With r2SCAN, we obtain for a calcium–niobium defect pair (Ca_Zr–Nb_Zr) in baddeleyite (ZrO2) a lowest energy found relative to the nearest pair (charge -1, 4.56 Å apart) of 0.26 eV.

Calculations on a silicon–zirconium defect pair (Si_In–Zr_In) in bixbyite In2O3 [Ia-3] with r2SCAN yield a lowest energy found relative to the nearest pair (charge +2, 5.08 Å apart) of 0.27 eV and a lowest energy found relative to the nearest pair (charge +2, 5.13 Å apart) of 0.26 eV.

With r2SCAN, we obtain for a carbon–phosphorus defect pair (C_Ge–P_Ge) in Ge-I a lowest energy found relative to the nearest pair (charge +1, 4.01 Å apart) of -0.39 eV, a lowest energy found relative to the nearest pair (charge +1, 4.71 Å apart) of -0.49 eV and a lowest energy found relative to the nearest pair (charge +1, 5.68 Å apart) of -0.44 eV.

With r2SCAN, we obtain for a magnesium–magnesium defect pair (Mg_Zn–Mg_Zn) in wurtzite ZnO a lowest energy found relative to the nearest pair (charge 0, 4.56 Å apart) of 0.00 eV.

With r2SCAN, we obtain for Ca on Hf's site next to Nb on Hf's site in monoclinic HfO2 [P21/c] a lowest energy found relative to the nearest pair (charge -1, 4.54 Å apart) of 0.32 eV.

Calculations on an aluminum–zinc defect pair (Al_Ga–Zn_Ga) in monoclinic ZnGaInO4 [P2/m] (modeled as an ordered alloy) with r2SCAN yield a lowest energy found relative to the nearest pair (charge -1, 4.51 Å apart) of 0.01 eV and a lowest energy found relative to the nearest pair (charge -1, 4.61 Å apart) of 0.02 eV.

With r2SCAN, we obtain for a boron–oxygen defect pair (B_Si–O_N) in beta-Si3N4 a lowest energy found relative to the nearest pair (charge 0, 3.38 Å apart) of 1.36 eV and a lowest energy found relative to the nearest pair (charge 0, 3.91 Å apart) of 1.39 eV.

Calculations on a defect pair of carbon-site sulfur and silicon-site vanadium in 4H-SiC with r2SCAN yield a lowest energy found relative to the nearest pair (charge +3, 3.15 Å apart) of 0.81 eV, a lowest energy found relative to the nearest pair (charge +3, 3.61 Å apart) of 0.76 eV and a lowest energy found relative to the nearest pair (charge +3, 4.4 Å apart) of 0.66 eV.